Simulation summary

MS0 predicts that Fe7Sn in I4/mmm, No. 139 (remark: doubtful: it includes the strain energy of another functional's geometry) has a formation energy of 0.0 eV per atom. MACE-MPA-0 (machine-learned potential) gives YMgAsO in P4/nmm, No. 129 a formation energy of -2.0 eV per atom. r2SCAN+U gives CoSiF6 in R-3 a formation energy of -3.0 eV per atom. HSE06+D3(BJ) gives NbSn2PtTe8 in P2/m, No. 10 (remark: doubtful: it includes the strain energy of another functional's geometry) a formation energy of -0.2 eV per atom. r2SCAN gives W4Pt5Cu in P4/mmm, No. 123 a formation energy of -0.2 eV per atom. r2SCAN predicts that Zn4SSe3 in Amm2, No. 38 has a formation energy of -0.9 eV per atom. r2SCAN predicts that Cr2Fe21B6 in Fm-3m, No. 225 has a formation energy of -0.1 eV per atom. r2SCAN+rVV10 predicts that Ag2SnSeS2 in Cmc21, No. 36 has a formation energy of -0.3 eV per atom. rev-vdW-DF2 gives Zn2SnSiO6 in R3, No. 146 (remark: doubtful: it includes the strain energy of another functional's geometry) a formation energy of -2.0 eV per atom. vdW-DF3-opt2 gives TaTe5 in Cmcm, No. 63 a formation energy of -0.1 eV per atom. r2SCAN gives Na5Nd4Ge4O16F in I-4, No. 82 a formation energy of -2.6 eV per atom. r2SCAN predicts that NaLaNb4O12 in I4/mmm has a formation energy of -3.0 eV per atom. HSE06 gives PtCuS2 in Pmna, No. 53 (remark: doubtful: it includes the strain energy of another functional's geometry) a formation energy of -0.4 eV per atom. r2SCAN+U+rVV10 gives Mn2PtI8 in C2/m, No. 12 a formation energy of -0.5 eV per atom. r2SCAN+rVV10 predicts that Na5NpTe4 in Immm, No. 71 has a formation energy of -1.1 eV per atom. r2SCAN gives NiGa4 in Im-3m a formation energy of -0.1 eV per atom. TM predicts that MgInSc2Ni in Cmcm has a formation energy of -0.3 eV per atom. PET-OMat-S (machine-learned potential) predicts that Pd4Zn3Al in I4/mmm, No. 139 has a formation energy of -0.6 eV per atom. r2SCAN predicts that BiVO4 in Cmcm has a formation energy of -2.1 eV per atom. r2SCAN gives Mn2AlB in Cmcm, No. 63 a formation energy of -0.3 eV per atom. PET-MAD-S 1.6 (machine-learned potential) gives SrCa3Pt6Zn2 in R3m, No. 160 a formation energy of -1.0 eV per atom. r2SCAN+rVV10 gives Ta3TeI4Br3 in P3m1, No. 156 a formation energy of -0.7 eV per atom. MACE-MPA-0 (machine-learned potential) gives KPrS2 in R-3m, No. 166 a formation energy of -1.8 eV per atom. r2SCAN predicts that Al2GeO5 in C2/c has a formation energy of -2.7 eV per atom. r2SCAN gives InAlS3 in P61, No. 169 a formation energy of -1.0 eV per atom. HSE06 predicts that HfPtCu2 in P4/mmm, No. 123 has a formation energy of -0.4 eV per atom. HSE06 predicts that Ag3CuAl4 in P4/mmm, No. 123 has a formation energy of 0.0 eV per atom. In the lab, CrF3 (R-3c) shows a formation enthalpy of -1159 kJ/mol (298 K). PBE0 gives CrF3 in R-3c, No. 167 a formation energy of -3.1 eV per atom. HSE06 gives MgVO3 in Cmcm, No. 63 a formation energy of -2.8 eV per atom. r2SCAN gives Zr3RhPtAuZn3 in P-6, No. 174 a formation energy of -0.7 eV per atom. HSE06 predicts that Au3InSnBi in R3, No. 146 has a formation energy of 0.0 eV per atom. TM predicts that Hg5SeTe4 in I-4, No. 82 has a formation energy of -0.1 eV per atom.